DFT results

At the MACE-MPA-0 (machine-learned potential) level, GaIn$_2$Cd$_3$Sb$_3$S$_3$ (Cm) shows a unit cell volume (Z = 2) of 723.8 Å³.
At the DFT-HSE06 level, AuAlS2 (P3m1) shows a unit-cell volume (Z = 1) of 72.56 Å³.
At the DFT-r2SCAN level, Ga$_7$Te$_8$I$_5$ (Pm) shows a cell volume V of 1037 Å³ and a number of atoms in the cell of 20.
According to DFT-r2SCAN, RhPt5 (Cmmm) has a unit-cell volume (Z = 2) of 181.6 Å³.
According to r²SCAN+rVV10, CsPrS$_2$ (cesium praseodymium sulfide) (R$\bar{3}$m) has a volume of the conventional unit cell (hexagonal axes, 12 atoms) of 377.4 Å³.
At the PET-OMat-S (machine-learned potential) level, Zn$_3$MgSe$_2$Te$_2$ (Cmm2) shows a unit cell volume of 440.2 Å³ and a number of formula units Z of 2.
According to DFT-r2SCAN, Ba$_3$CaPb$_2$O$_6$ (barium calcium lead oxide) (P$\bar{3}$m1) has a unit-cell volume of 234.8 Å³ and a number of formula units Z of 1.
According to DFT-PBEsol, In5AlP5As (P3m1) has a cell volume V (Z = 1) of 299.4 Å³.
According to DFT-HSE06, BaLa$_2$Ga$_3$ intermetallic (P4/mmm) has a volume of the unit cell (6 atoms) of 174.6 Å³.
At the rVV10 level, CdGe2SnO5 (P3m1) shows a volume of the unit cell (Z = 1) of 135.7 Å³ and a volume per atom of 15.08 Å³.
At the DFT-r2SCAN level, Ca$_5$Al intermetallic (Pnma) shows a conventional cell volume of 919.9 Å³ and a number of atoms in the cell of 24.
At the SCAN level, HfNbMo$_6$ intermetallic (P4/mmm) shows a conventional cell volume (Z = 1) of 130.0 Å³.
According to DFT-r2SCAN, tetragonal spinel lithium zinc niobate (P4$_3$22) has a cell volume of 308.3 Å³ and a number of formula units Z of 4.
According to DFT-r2SCAN, Gd2GaHf3N3 (C2/m) has a unit cell volume (36 atoms) of 573.8 Å³.
According to DFT-PBEsol, SrBaSb$_2$O$_7$ (Amm2) has a unit cell volume of 639.9 Å³ and a number of formula units Z of 4.
According to DFT-r2SCAN, Co$_4$Pt intermetallic (I4/m) has a volume of the unit cell (Z = 2) of 118.7 Å³ and a volume per atom of 11.87 Å³.
At the SevenNet-0 (machine-learned potential) level, NaMoGa$_2$F$_6$ (sodium molybdenum gallium fluoride) (Fm$\bar{3}$m) shows a unit cell volume (40 atoms) of 646.4 Å³.
At the DFT-r2SCAN level, Ca$_2$LaZn$_4$Si$_4$ (calcium lanthanum zinc silicide) (Immm) shows a volume of the conventional unit cell (Z = 2) of 438.5 Å³ and a volume per atom of 19.93 Å³.
According to PET-OMAD-S (machine-learned potential), Ga7As4Sb3 (R3) has a volume of the conventional unit cell (hexagonal axes) of 1051 Å³ and a number of atoms in the cell of 42.
At the DFT-r2SCAN level, ThPt$_3$Be$_2$ intermetallic (P6/mmm) shows a unit-cell volume (Z = 1) of 92.88 Å³.
At the DFT-r2SCAN level, TiMn$_2$Rh intermetallic (P4/mmm) shows a volume of the unit cell (Z = 2) of 115.7 Å³ and a volume per atom of 14.46 Å³.
At the DFT-PBEsol level, ZrRh$_2$Ni intermetallic (P4/mmm) shows a unit cell volume of 56.76 Å³, a number of formula units Z of 1 and a volume per atom of 14.19 Å³.
At the DFT-PBEsol level, GdGa$_3$B$_3$ (gadolinium gallium boride) (R3m) shows a cell volume V (hexagonal axes) of 354.8 Å³, a number of formula units Z of 3 and a volume per atom of 16.90 Å³.
At the DFT-PBEsol level, Ta$_3$C$_2$ (tantalum carbide) (R$\bar{3}$c) shows a conventional cell volume (hexagonal axes) of 378.9 Å³ and a number of atoms in the cell of 30.
At the DFT-PBE level, NiHfTa$_2$O$_8$ (nickel hafnium tantalum oxide) (Cm) shows a volume of the conventional unit cell (24 atoms) of 330.5 Å³.
According to DFT-r2SCAN, HfZrN$_2$ (hafnium zirconium nitride) (R$\bar{3}$m) has a volume of the conventional unit cell (hexagonal axes) of 426.6 Å³, a number of formula units Z of 9 and a volume per atom of 11.85 Å³.
According to r²SCAN+rVV10, CsTlSn2S3 (C2) has a cell volume V (28 atoms) of 863.8 Å³.
At the PET-OMat-S (machine-learned potential) level, Ag4TeSe5 (I4/m) shows a unit cell volume of 448.3 Å³, a number of formula units Z of 2 and a volume per atom of 22.41 Å³.
At the r²SCAN+rVV10 level, PdICl (Pca21) shows a cell volume of 324.2 Å³ and a number of atoms in the cell of 12.
According to DFT-r2SCAN, chalcopyrite zinc silicon nitride has a cell volume V (16 atoms) of 163.9 Å³ and a volume per atom of 10.25 Å³.
According to PET-OMAD-S+D3(BJ) (machine-learned potential), AgCd$_2$InSe$_4$ (silver cadmium indium selenide) (I$\bar{4}$2m) has a volume of the unit cell of 429.0 Å³, a number of atoms in the cell of 16 and a volume per atom of 26.81 Å³.
At the DFT-PBE level, LaNiGe (lanthanum nickel germanide) (P2$_1$/c) shows a volume of the unit cell (Z = 4) of 249.5 Å³ and a volume per atom of 20.79 Å³.